DFT results

We ran DFT (r2SCAN) on Sr$_3$BeN$_2$O (P4/mmm, no. 123) and found that its formation enthalpy is -1.55 eV atom⁻¹. When TaAuZn (P4/nmm, no. 129) is calculated with DFT (r2SCAN), the bulk modulus B$_0$ is 158 GPa. When Cl on O's site in Sr4O(SeO3)Se2 (Pm) (site 1b at 0.67 0.5 0.33, in the growth that favours it most) is calculated with r²SCAN with HSE06 band edges, the energy of formation for net charge +1 with the electron chemical potential at the VBM is -0.14 eV and the energy of formation for net charge -1 with the electron chemical potential at the VBM is 4.13 eV. When Ti$_2$TaNbCo$_2$Al$_{10}$ (I4/mmm, no. 139) is calculated with MACE-MPA-0 (machine-learned potential) (remark: doubtful: this method may have relaxed the cell to another structure than the given one), the single-crystal elastic constant C44 is 65.59 GPa.